## cubic UBi (uranium monobismuthide) (Fm3̄m)
LDA results
single-crystal elastic constant C12: 6.81 GPa
single-crystal elastic constant C44: 3.97 GPa
highest spin moment of any atom: 2.324 μB
Poisson's ratio (Voigt–Reuss–Hill average): 0.351
measured: ordered moment = 3 μB (for U, neutron diffraction)